Calculated properties

According to DFT-r2SCAN, Sr₂AlGe (strontium aluminum germanide) in Amm2 has a shear modulus G of 28.7 GPa, an elastic modulus (E) of 68.5 GPa, a Poisson's ratio of 0.19, a D_calc of 3.69 g/cm^3, a bulk modulus B of 36.9 GPa and a universal anisotropy index (5G_V/G_R + K_V/K_R − 6) of 0.17.